First-principles data

Crystal  Symmetry  Theory  Result
Y2SeS  R-3m  DFT-r2SCAN  worst-axis ρ0λ 40.5 ×10⁻¹⁶ Ω m²
PdTaSe₅  Cmcm  r²SCAN+rVV10  worst-axis ρ0λ 639 ×10⁻¹⁶ Ω m²
Y₆Ge₂SbTe₃  C2/m  r²SCAN+rVV10  worst-axis ρ0λ 48.2 ×10⁻¹⁶ Ω m²
InPdBa₃  C2/m  DFT-r2SCAN  worst-axis ρ0λ 91.2 ×10⁻¹⁶ Ω m²; current spin polarization -4 %
Al₄AgPtY₂  Amm2  DFT-r2SCAN  worst-axis ρ0λ 50.1 ×10⁻¹⁶ Ω m²
GaZn₇Pt₄  P-1  DFT-r2SCAN  worst-axis ρ0λ 25.5 ×10⁻¹⁶ Ω m²
LaPtAgSn2  P4/nmm  DFT-r2SCAN  worst-axis ρ0λ 29.5 ×10⁻¹⁶ Ω m²
PdRhBa₂Ge  P4/nmm  DFT-r2SCAN  worst-axis ρ0λ 131 ×10⁻¹⁶ Ω m²
TiInNiS₃  P2₁/m  DFT-r2SCAN  worst-axis ρ0λ 153 ×10⁻¹⁶ Ω m²
Mn₁₂Dy  I-4m2  DFT-r2SCAN  worst-axis ρ0λ 135 ×10⁻¹⁶ Ω m²
Ba6RhPtAu2  R3  DFT-r2SCAN  worst-axis ρ0λ 41.7 ×10⁻¹⁶ Ω m²
Bi₂Pd₉Zr  P4/mmm  DFT-r2SCAN  worst-axis ρ0λ 27.5 ×10⁻¹⁶ Ω m²
Li2La2Rh4B  I4/mmm  DFT-r2SCAN  worst-axis ρ0λ 30.0 ×10⁻¹⁶ Ω m²
ZrPa₂Ca₃N₆  C2/m  DFT-r2SCAN  worst-axis ρ0λ 32.5 ×10⁻¹⁶ Ω m²
Ti5NbRh4  P4/mmm  DFT-r2SCAN  worst-axis ρ0λ 40.6 ×10⁻¹⁶ Ω m²
ZnRu₄Nb₃  I4/mmm  DFT-r2SCAN  worst-axis ρ0λ 49.3 ×10⁻¹⁶ Ω m²
Cr₂AlTl₂Te₆  C2/m  r²SCAN+rVV10  worst-axis ρ0λ 59.0 ×10⁻¹⁶ Ω m²; current spin polarization 21 %
Pt₃Mg₂Ca₃  P6₃/mcm  DFT-r2SCAN  worst-axis ρ0λ 36.3 ×10⁻¹⁶ Ω m²
IrRhLa₂As₂O₂  P-4m2  DFT-r2SCAN  worst-axis ρ0λ 661 ×10⁻¹⁶ Ω m²
Al₄Ag₃  Imm2  DFT-r2SCAN  worst-axis ρ0λ 9.96 ×10⁻¹⁶ Ω m²
Pd₁₄RhMn  Amm2  DFT-r2SCAN  worst-axis ρ0λ 13.6 ×10⁻¹⁶ Ω m²; current spin polarization 34 %
BaMg2PtIn  I4mm  DFT-r2SCAN  worst-axis ρ0λ 17.6 ×10⁻¹⁶ Ω m²
ZnRhY₂  P2₁/m  DFT-r2SCAN  worst-axis ρ0λ 29.2 ×10⁻¹⁶ Ω m²
TiNbSnC  P63mc  DFT-r2SCAN  worst-axis ρ0λ 29.9 ×10⁻¹⁶ Ω m²
AlRh₂Y₂  Immm  DFT-r2SCAN  worst-axis ρ0λ 32.8 ×10⁻¹⁶ Ω m²
Ir₆NiFe₂  P4₂/mnm  DFT-r2SCAN  worst-axis ρ0λ 13.8 ×10⁻¹⁶ Ω m²
Ni₄Ca₃Si₄  Immm  DFT-r2SCAN  worst-axis ρ0λ 36.6 ×10⁻¹⁶ Ω m²
PtInGa  P-62m  DFT-r2SCAN  worst-axis ρ0λ 13.9 ×10⁻¹⁶ Ω m²
Sn₂RhY  Cmcm  DFT-r2SCAN  worst-axis ρ0λ 23.0 ×10⁻¹⁶ Ω m²
Sn₂Au₃Si  C2/c  DFT-r2SCAN  worst-axis ρ0λ 22.9 ×10⁻¹⁶ Ω m²
VNb₂Ge₆  C222  DFT-r2SCAN  worst-axis ρ0λ 35.2 ×10⁻¹⁶ Ω m²
Bi₄ZnAu₃Ba₂  P-4m2  r²SCAN+rVV10  worst-axis ρ0λ 144 ×10⁻¹⁶ Ω m²